DFT results

1. TlAlO2 in R32: DFT (r2SCAN) E_f -2.3 eV/atom
2. Br1 Cd1 I1 in No. 12: r²SCAN+rVV10 ω_max(Γ) without LO-TO splitting 193 cm⁻¹
3. Al3 Fe1 O6 in No. 8: r²SCAN+U max. atomic moment 3.98 Bohr magnetons, magnetization 0.00 T, energetic preference for ferromagnetism over the lowest-lying alternative ordering -9 meV per magnetic atom
4. Pt1 S1 Sn1 in No. 198: r²SCAN+rVV10 magnetic moment 0.0 μ_B/atom
5. Al1 H6 K3 Na1 in No. 164: DFT (r2SCAN) E_f -0.3 eV/atom
6. Al2 Ga1 N3 in No. 156, -1% equibiaxial strain in (0001): DFT-PBEsol elastic stiffness constant C33 442.3 GPa, elastic stiffness constant C44 95.19 GPa, strain energy 3.561 meV atom⁻¹, average in-plane normal stress (+ tensile, − compressive) -4.907 GPa, Poisson's ratio (Voigt–Reuss–Hill average) 0.271, speed of sound (longitudinal, polycrystalline) 9.168 km s⁻¹
7. Ga2SbSeBr in Pmn21: hybrid DFT (HSE06) magnetic moment 0.0 μ_B/atom
8. F4 Na1 Rh1 in No. 65: hybrid DFT (HSE06) theoretical minimum direct energy gap 3.52 eV
9. Lu2PuB2 in P-6m2: DFT-PBE cell volume per atom 18 Å3/atom
10. As3 Ga2 In1 in No. 44, at 1 GPa: HSE06@PBE theoretical min. direct gap 0.905 eV
11. Cl6 Na1 Rb2 Sc1 in No. 225: r²SCAN+rVV10 max(⟨me*⟩, ⟨mh*⟩) 3.90 m0, heavier-to-lighter carrier mean effective mass ratio 1.83
12. Al1 Pd6 Se2 in No. 107: DFT (r2SCAN) mean imaginary relative permittivity ε″ due to interband transitions in the 800–2500 nm range 42.5, volume-normalized absorption cross-section of a small spherical particle in water, averaged over λ = 700–1350 nm 3.5 μm² per μm³, volume-normalized absorption cross-section of a small spherical particle in water, averaged over λ = 400–700 nm 18.6 μm² per μm³
13. Ag2ZnF4 in I4/mmm: r²SCAN, of the electrons alone, at long wavelengths n 1.729, optical anisotropy Δn 0.017
14. Ge2 O6 Ti1 in No. 162: r²SCAN+rVV10 theoretical minimum direct energy gap 2.93 eV
15. Ge1 O6 Si2 in No. 5, uniaxially strained by -1.2% along [001]: GLLB-SC electron band mass 0.58 m0
16. defect chalcopyrite ZnAl2Se4: PET-OMAD-S+D3(BJ) (machine-learned potential) isotropic average of the lattice thermal conductivity tensor at room temperature 6.739 W m⁻¹ K⁻¹, phonon thermal conductivity κph in the plane normal to c at room temperature 6.594 W m⁻¹ K⁻¹, lattice thermal conductivity parallel to c (300 K) 7.030 W m⁻¹ K⁻¹, average lattice thermal conductivity of the isotopically pure crystal at room temperature 6.982 W m⁻¹ K⁻¹
17. Cd4Te3Se in P-43m: DFT (LDA) theoretical maximum bandgap in the neighbourhood of the Fermi energy 0.300 eV, theoretical electronic gap between occupied and empty levels 0.300 eV
18. Ag1 Cl5 Na4 in No. 71, uniaxially strained by -0.5% along [010]: DFT-PBE strain energy 0.121 meV atom⁻¹, uniaxial stress (tension positive) -0.215 GPa
19. Ga2 In3 Sb5(100) in No. 5, 10.1 Å thin film: DFT-PBEsol surface ionization potential (IP) 4.8 eV
20. Eu1 S4 Sr3 in No. 221: DFT-PBE density 4.14 g/cm³, energy relative to competing phases 15 meV atom⁻¹, cohesion energy 4.53 eV/atom, DOS at the Fermi level 0.16 per eV per atom
21. Se1 Si53 in No. 216: DFT (r2SCAN) cell volume per atom 20 Å3/atom
22. Hf6Al2CN in C2/m: DFT (r2SCAN) cell volume per atom 17 Å3/atom
23. Sn3 Th5(10-10) in No. 193: DFT-PBE surface energy 1.1 J m-2
24. S3 Se1 Sn2 in No. 26, 2D sheet, 2L: PET-MAD-S 1.6+D3(BJ) (machine-learned potential) energy of cleavage 0.3 J m-2